Computed values

Crystal	Symmetry	Method	Result
Ge5Si3	R3m	PET-OMat-S (machine-learned potential)	unit-cell volume (hexagonal axes) 1077 Å³; number of formula units Z 6; volume per atom 22.44 Å³
Heusler Cu2MnIn	-	r2SCAN+rVV10	unit-cell volume (16 atoms) 231.7 Å³
Hf4C2SbP	P-6m2	r2SCAN	unit-cell volume (8 atoms) 129.8 Å³
FeO(OH) (ferric oxyhydroxide)	Cc	r2SCAN+U	unit-cell volume 209.6 Å³; number of atoms in the cell 16
HgSe (mercuric selenide)	C2/c	r2SCAN+rVV10	unit-cell volume (40 atoms) 1104 Å³
Y2MoN4	Pnma	r2SCAN	unit-cell volume 414.4 Å³; number of formula units Z 4
Zr4PtAg	P4/mmm	r2SCAN	unit-cell volume (6 atoms) 124.2 Å³
EuB2H6	C2/m	r2SCAN	unit-cell volume 153.4 Å³; number of formula units Z 2
Ga8Si3GeO4	C2	PET-MAD-S 1.6 (machine-learned potential)	unit-cell volume 534.1 Å³; number of formula units Z 2
SrV6O15	P1	r2SCAN+U	unit-cell volume (44 atoms) 536.8 Å³
MoWN2	P-6m2	PBEsol	unit-cell volume (8 atoms) 80.21 Å³
Na2CO3 (soda ash)	C2/m	PBEsol	unit-cell volume 274.9 Å³; number of atoms in the cell 24; volume per atom 11.46 Å³